First-principles data

[DFT-r2SCAN] Ba2AgIn2 (C2/m): intraband plasma frequency = 2.21 eV, RMS Fermi velocity = 3.32 ×10⁵ m/s, figure of merit ρ0λ = 37.0 ×10⁻¹⁶ Ω m², min. plasma freq. = 1.77 eV, Drude plasma energy (maximum over directions) = 2.51 eV, ρλ product along the best axis = 30.2 ×10⁻¹⁶ Ω m²
[r²SCAN+rVV10] Ba6AuN (P-31m): intraband plasma frequency = 1.80 eV, RMS Fermi velocity = 2.40 ×10⁵ m/s, figure of merit ρ0λ = 40.1 ×10⁻¹⁶ Ω m², min. plasma freq. = 1.52 eV, Drude plasma energy (maximum over directions) = 2.26 eV, ρλ product along the best axis = 28.3 ×10⁻¹⁶ Ω m²
[DFT-r2SCAN] NiPt3 (Pmmn): intraband plasma frequency = 5.24 eV, RMS Fermi velocity = 3.70 ×10⁵ m/s, figure of merit ρ0λ = 7.69 ×10⁻¹⁶ Ω m², min. plasma freq. = 4.37 eV, Drude plasma energy (maximum over directions) = 5.88 eV, ρλ product along the best axis = 6.08 ×10⁻¹⁶ Ω m²
[DFT-r2SCAN] FePd4Zn3 (P4/mmm): intraband plasma frequency = 5.15 eV, RMS Fermi velocity = 6.12 ×10⁵ m/s, figure of merit ρ0λ = 13.0 ×10⁻¹⁶ Ω m², min. plasma freq. = 5.11 eV, Drude plasma energy (maximum over directions) = 5.17 eV, ρλ product along the best axis = 11.9 ×10⁻¹⁶ Ω m²
[DFT-r2SCAN] YPd12Bi3 (P4/mmm): intraband plasma frequency = 2.83 eV, RMS Fermi velocity = 3.08 ×10⁵ m/s, figure of merit ρ0λ = 21.7 ×10⁻¹⁶ Ω m², min. plasma freq. = 1.47 eV, Drude plasma energy (maximum over directions) = 3.31 eV, ρλ product along the best axis = 16.2 ×10⁻¹⁶ Ω m²
[DFT-r2SCAN] Sr3LaAu4 (Im-3m): intraband plasma frequency = 5.46 eV, RMS Fermi velocity = 6.59 ×10⁵ m/s, figure of merit ρ0λ = 11.3 ×10⁻¹⁶ Ω m²
[DFT-r2SCAN] VRh6Pt5 (Cmmm): intraband plasma frequency = 5.31 eV, RMS Fermi velocity = 3.92 ×10⁵ m/s, figure of merit ρ0λ = 7.55 ×10⁻¹⁶ Ω m², min. plasma freq. = 4.79 eV, Drude plasma energy (maximum over directions) = 5.56 eV, ρλ product along the best axis = 7.04 ×10⁻¹⁶ Ω m²
[DFT-r2SCAN] MgAu8Al2 (P-1): intraband plasma frequency = 5.63 eV, RMS Fermi velocity = 9.94 ×10⁵ m/s, figure of merit ρ0λ = 16.3 ×10⁻¹⁶ Ω m², min. plasma freq. = 5.14 eV, Drude plasma energy (maximum over directions) = 5.90 eV, ρλ product along the best axis = 14.7 ×10⁻¹⁶ Ω m²